Calculated properties

[DFT (r2SCAN)] HfCuGe2 (P4/nmm): vF,rms = 0.63 ×10⁶ m/s, logarithmic average phonon frequency ω_log = 17 meV, ħω̄_2 = 19 meV, product λ⟨ω²⟩ of electron-phonon coupling strength and mean-square phonon energy = 160 meV², phonon energy at which the cumulative electron-phonon coupling λ(ω) reaches half its total = 17 meV, ħω_max = 31 meV
[DFT (r2SCAN)] IST (#71): vF,rms = 1.15 ×10⁶ m/s, logarithmic average phonon frequency ω_log = 9.6 meV, ħω̄_2 = 11 meV, product λ⟨ω²⟩ of electron-phonon coupling strength and mean-square phonon energy = 51 meV², phonon energy at which the cumulative electron-phonon coupling λ(ω) reaches half its total = 10 meV, ħω_max = 17 meV
[DFT (r2SCAN)] LaYPd₄Sn₂ (#187): vF,rms = 0.61 ×10⁶ m/s, logarithmic average phonon frequency ω_log = 9.7 meV, ħω̄_2 = 12 meV, product λ⟨ω²⟩ of electron-phonon coupling strength and mean-square phonon energy = 58 meV², phonon energy at which the cumulative electron-phonon coupling λ(ω) reaches half its total = 9.8 meV, ħω_max = 23 meV